r2SCAN meta-GGA predicts that monoclinic Pb$_3$Rb$_2$Te$_5$ (C2/m) has a cell volume of 825.5 Å³ and a number of atoms in the cell of 20.
PET-OMAD-S (machine-learned potential) predicts that tetragonal NbP (I4$_1$md) has a cell volume of 124.6 Å³ and a number of formula units Z of 4.
vdW-DF3-opt2 gives InGaZnO4 (R3m) a cell volume (hexagonal axes) of 248.9 Å³ and a number of atoms in the cell of 21.
vdW-DF3-opt1 gives cubic Rh$_3$Ir (Pm-3m) a cell volume (4 atoms) of 55.35 Å³.